Simulation summary

According to r²SCAN, Sr5Nb2O10 (space group C2) has a volume of the conventional unit cell (Z = 2) of 501.8 Å³. At the MACE-MPA-0 (machine-learned potential) level, NaNbO3 (space group R3c) shows a volume of the unit cell (hexagonal axes, 30 atoms) of 378.1 Å³. According to r2SCAN+rVV10, Bi2OS2 (space group P4/nmm) has a unit cell volume of 217.3 Å³ and a number of formula units Z of 2. At the r²SCAN level, Rh4BiP3S4 (space group R3, rhombohedral) shows a unit cell volume (hexagonal axes, Z = 3) of 589.7 Å³. At the PBE level, TiVCo2Si2 (space group Pmn21) shows a unit cell volume of 150.3 Å³ and a number of formula units Z of 2. At the r2SCAN+U level, La13Ti10OsO42 (space group R3, rhombohedral) shows a cell volume V (hexagonal axes, Z = 3) of 2459 Å³. At the LDA level, Cd4Rh2HgSi (space group R3m) shows a volume of the unit cell (hexagonal axes, Z = 3) of 446.5 Å³. According to CHGNet 0.3.0 (machine-learned potential), Ga3AlSb3As (space group Amm2, orthorhombic) has a conventional cell volume of 448.3 Å³ and a number of formula units Z of 2. According to PBEsol, SnGe2STe2 (space group P3m1) has a unit cell volume of 152.7 Å³, a number of formula units Z of 1 and a volume per atom of 25.46 Å³. According to r²SCAN, ScCo4Cd (space group F-43m, cubic) has a volume of the conventional unit cell of 327.6 Å³, a number of formula units Z of 4 and a volume per atom of 13.65 Å³. At the PET-OMAD-S (machine-learned potential) level, Pt3In (space group P6_3/mmc, hexagonal) shows a cell volume V (Z = 2) of 127.8 Å³. According to r²SCAN, Sr2Ag4In3Sn (space group P-4m2, tetragonal) has a unit cell volume of 255.5 Å³ and a number of atoms in the cell of 10. At the LDA level, SnSi2GeO8 (space group C2, monoclinic) shows a cell volume V of 337.4 Å³ and a number of formula units Z of 2. According to PBEsol, SrSn5Te6 (space group C2/m, monoclinic) has a conventional cell volume of 771.5 Å³ and a number of formula units Z of 2. At the r2SCAN+rVV10 level, HfP2S6 (space group Fdd2, orthorhombic) shows a unit cell volume (72 atoms) of 1879 Å³. At the PET-OMat-S+D3(BJ) (machine-learned potential) level, P8Se11S (space group P1, triclinic) (remark: doubtful: it relaxed to a cell whose proportions differ from the given one's by over 8%) shows a unit cell volume of 471.2 Å³, a number of formula units Z of 1 and a volume per atom of 23.56 Å³.